First-principles data

crystal; symmetry; case; theory; remark; surface energy [J/m²]; expt.
cubic Sc₃ZrO₆; Ia3̄; (111) surface; r2SCAN+rVV10; -; 1.13; -
monoclinic Zn₂SiS₂; Cm; (110) surface; r2SCAN; may be polar; 0.87; -
SnB4S7; Pmn21; (100) surface, ending in half a plane of SnS over BS2; r2SCAN; -; 0.35; -
rhombohedral BaSrLaMnSiHF₄; R3m; (112̄0) surface; r2SCAN; -; 0.73; -
8H-SiC; -; (101̄1) surface; r2SCAN; may be polar; 3.72; SiC (phase not stated): mean surface energy = 2.8 J/m² (ceramic)
hexagonal ScNbB₄; P6/mmm; (112̄4) surface; r2SCAN; -; 2.98; -
orthorhombic InGaGe₂Te; C222₁; (061) surface; r2SCAN+rVV10; -; 0.74; -
triclinic Bi₂AlSe₂BrCl₄; P1̄; (101) surface; r2SCAN+rVV10; -; 0.19; -
Pb8Ti8O23; Pm; (10-2) surface; r2SCAN+U; may be polar; 0.90; -
InPF6; R-3; (11-20) surface; r2SCAN+rVV10; -; 0.18; -
half-Heusler ZrRhBi; -; (111) surface; r2SCAN; may be polar; 1.67; -
tetragonal SrNi₂As₂; I4/mmm; (102) surface, nonmagnetic calculation; r2SCAN+rVV10; -; 0.91; -
trigonal SrFeIrO₆; P312; (101̄1) surface; r2SCAN; -; 0.76; -
MgWN2; R3m; (0001) surface; r2SCAN; may be polar; 2.68; -
cubic Ni₄GaSi₇; P4̄3m; (211) surface, nonmagnetic calculation; PBEsol; -; 1.62; -
tetragonal Hf₂FePtSb₂; I4̄2d; (110) surface, t_film = 8.8 Å; HSE06; doubtful: it includes the strain energy of another functional's geometry; 1.78; -
rhombohedral MoB₂; R3̄m; (202̄5) surface; r2SCAN; -; 2.99; -
orthorhombic Zr₂Sn; Pnma; (001) surface, t_film = 18.2 Å; HSE06; doubtful: it includes the strain energy of another functional's geometry; 1.83; -
Mg3CuAl3Ge2; P-62m; (10-10) surface, 11.6 Å film; LDA; doubtful: it includes the strain energy of another functional's geometry; 0.94; -
monoclinic Ba₃Ga₂Si₄; C2/m; (110) surface, t_film = 7.9 Å; r2SCAN+SOC; doubtful: it includes the strain energy of another functional's geometry; 0.66; -
orthorhombic BeSnAsP; I2₁2₁2₁; (010) surface, outermost layer As, subsurface half a plane of P and Be₂Sn₂; r2SCAN; -; 0.88; -
trigonal Ti₃C; P3̄m1; (101̄6) surface; r2SCAN; -; 2.05; -
B2 MgRh; -; (210) surface; r2SCAN+rVV10; -; 2.09; -
tetragonal Zr₂RhAu₃; P4mm; (110) surface; r2SCAN; -; 1.36; -